Simulation summary

| Formula | Symmetry | Theory | α$_V$/3 at 300 K (r2SCAN) [ppm/°C] | r2SCAN-calculated mean Grüneisen constant at 300 K | Constant-volume thermal pressure coefficient at 300 K from the r2SCAN functional [MPa/K] |
|---|---|---|---|---|---|
| KLi$_3$TiO$_4$ | P$\bar{1}$ | r²SCAN, quasi-harmonic to first order | 18.6 | 1.32 | 3.51 |